Computed values

B3LYP gives Li$_{2}$GeO$_{3}$ in Cmc2$_{1}$, #36 (remark: without LO-TO splitting) a highest phonon wavenumber at q = 0 (without LO–TO splitting) of 797 1/cm.
SevenNet-0 (machine-learned potential) predicts that SrSnF$_{6}$ in R$\bar{3}$m, #166 (remark: without LO-TO splitting) has a highest phonon wavenumber at q = 0 (without LO–TO splitting) of 562 1/cm.
DFT (r2SCAN) gives NbCo$_{2}$Cu in P4/mmm, #123 (on the lattice of NbRh2Cu) (remark: without LO-TO splitting) a highest phonon wavenumber at q = 0 (without LO–TO splitting) of 188 1/cm.
PET-OMat-S (machine-learned potential) predicts that LiPd$_{2}$Cu$_{9}$ in P$\bar{3}$m1, #164 (remark: without LO-TO splitting) has a highest phonon wavenumber at q = 0 (without LO–TO splitting) of 399 1/cm.